Computed values

With rev-vdW-DF2, we obtain for trigonal Bi2S3 (space group P-3c1) a unit cell volume (Z = 14) of 1922 Å³.
With DFT (LDA), we obtain for monoclinic SeS2 (space group C2) (remark: doubtful: it relaxed to a cell whose proportions differ from the given one's by over 8%) a conventional cell volume of 127.2 Å³ and a number of atoms in the cell of 6.
Calculations on orthorhombic ZnTe (space group Pmmn) with DFT-r2SCAN yield a volume of the conventional unit cell (12 atoms) of 370.7 Å³.
With DFT-r2SCAN, we obtain for NaZr5N7 (space group Cmcm) a unit cell volume of 682.8 Å³, a number of atoms in the cell of 52 and a volume per atom of 13.13 Å³.